Simulation summary

With r2SCAN, we obtain for anti-ThCr2Si2-type Er$_2$BiO$_2$ a unit cell volume of 204.5 Å³, a number of atoms in the cell of 10 and a volume per atom of 20.45 Å³.

With r2SCAN, we obtain for HoNbO$_4$ (holmium niobium oxide) (C2/c, monoclinic) a unit cell volume (24 atoms) of 290.6 Å³.

With r2SCAN+rVV10, we obtain for orthorhombic Cs₂LiGaP₂ (Ibam) a unit cell volume of 640.6 Å³ and a number of atoms in the cell of 24.

Calculations on Ga2Al3P5 (Imm2) with GFN1-xTB (tight binding) yield a unit cell volume of 436.2 Å³, a number of formula units Z of 2 and a volume per atom of 21.81 Å³.

With r2SCAN, we obtain for RaBa$_2$PbTe$_4$ (radium barium lead telluride) (Cmmm, orthorhombic) a volume of the unit cell (Z = 2) of 681.8 Å³ and a volume per atom of 42.61 Å³.

With r2SCAN, we obtain for KTh$_2$(PO$_4$)$_3$ (C2/c, monoclinic) a volume of the unit cell of 969.1 Å³ and a number of formula units Z of 4.

Calculations on In$_2$Ga$_2$Se$_3$Te (P3m1, trigonal) with rev-vdW-DF2 yield a volume of the conventional unit cell of 460.8 Å³ and a number of formula units Z of 2.

With PET-OMat-S (machine-learned potential), we obtain for MgZn$_2$SSe$_2$ (P3m1, trigonal) a cell volume V (6 atoms) of 114.4 Å³.

Calculations on Li$_4$Sc$_3$InTe$_8$ (lithium scandium indium telluride) (C2/m, monoclinic) with optB88-vdW yield a unit-cell volume (Z = 2) of 844.1 Å³.

Calculations on CdGaSbTe (R3m, rhombohedral) with PBEsol yield a unit cell volume (hexagonal axes) of 374.9 Å³ and a number of formula units Z of 3.

Calculations on TiAgRu2 (I-4m2) with PBE yield a unit cell volume (Z = 2) of 120.0 Å³ and a volume per atom of 15.01 Å³.

With LDA, we obtain for Mg$_6$ScHf$_5$N$_{12}$ (magnesium scandium hafnium nitride) (P2/m, monoclinic) a unit cell volume of 258.2 Å³ and a number of formula units Z of 1.

Calculations on YbPt$_5$ intermetallic (P6/mmm, hexagonal) with PBEsol yield a volume of the conventional unit cell of 105.4 Å³ and a number of atoms in the cell of 6.

With vdW-DF3-opt1, we obtain for Na$_2$TcI$_6$ (sodium technetium iodide) (R-3, rhombohedral) a conventional cell volume (hexagonal axes, 27 atoms) of 896.4 Å³ and a volume per atom of 33.20 Å³.

Calculations on Pt$_4$Mn$_3$Al intermetallic (Im-3m, cubic) with PBEsol (remark: not the ground state) yield a volume of the unit cell (16 atoms) of 231.5 Å³.

With PBEsol, we obtain for Cu$_2$TlAlSe$_4$ (copper thallium aluminum selenide) (I-42m, tetragonal) a unit cell volume (16 atoms) of 370.8 Å³ and a volume per atom of 23.18 Å³.

Calculations on KSiC$_{11}$NF$_6$ (Pm, monoclinic) with r2SCAN+rVV10 yield a cell volume of 225.8 Å³ and a number of formula units Z of 1.

With PBEsol, we obtain for Fe$_2$AlGaGe$_2$ (iron aluminum gallium germanide) (P4mm, tetragonal) a unit cell volume (6 atoms) of 83.95 Å³ and a volume per atom of 13.99 Å³.

With PBEsol, we obtain for Co$_2$RuAl intermetallic (Fm-3m, cubic) a cell volume V (16 atoms) of 192.3 Å³.

Calculations on Ba$_2$Mg$_4$Pt$_2$Cu$_7$ intermetallic (R-3m, rhombohedral) with r2SCAN yield a unit-cell volume (hexagonal axes) of 864.5 Å³ and a number of formula units Z of 3.

Calculations on ordered TiSe$_{0.5}$S$_{0.5}$ (Imm2, orthorhombic) with PET-OMAD-S (machine-learned potential) yield a conventional cell volume (8 atoms) of 123.2 Å³ and a volume per atom of 15.40 Å³.

With LDA, we obtain for laitakarite (Bi$_4$Se$_3$) a unit cell volume (hexagonal axes, Z = 3) of 610.0 Å³.

With PBEsol, we obtain for MnSi$_2$ (manganese silicide) (I4/mcm, tetragonal) a cell volume V (12 atoms) of 146.5 Å³.

With r2SCAN, we obtain for Mg$_5$Ir$_2$Pt intermetallic (P4/mmm, tetragonal) a conventional cell volume of 130.4 Å³ and a number of atoms in the cell of 8.

With SevenNet-l3i5 (machine-learned potential), we obtain for OsCoSb4 (P2/m) a volume of the conventional unit cell (Z = 1) of 126.7 Å³.

Calculations on RhCuAl$_6$ intermetallic (P4/mmm, tetragonal) with r2SCAN yield a volume of the conventional unit cell (8 atoms) of 115.6 Å³.

Calculations on LiAg2Si (Fm-3m) with HISS yield a unit-cell volume of 244.5 Å³ and a number of formula units Z of 4.

Calculations on Au$_5$Cu intermetallic (Amm2, orthorhombic) with r2SCAN yield a volume of the unit cell of 200.6 Å³, a number of atoms in the cell of 12 and a volume per atom of 16.72 Å³.

Calculations on Zr$_5$C$_2$As$_3$ (R-3m, rhombohedral) with PBEsol yield a conventional cell volume (hexagonal axes, 30 atoms) of 502.5 Å³.

Calculations on Y5ScGa2O2 (Amm2) with r2SCAN yield a unit cell volume of 408.6 Å³ and a number of formula units Z of 2.

Calculations on AuGa$_{15}$As$_{15}$I (Pm, monoclinic) with r2SCANh yield a unit cell volume of 745.6 Å³ and a number of atoms in the cell of 32.

Calculations on cadmoselite (CdSe) with r2SCAN+D4 yield a unit cell volume of 114.1 Å³ and a number of atoms in the cell of 4.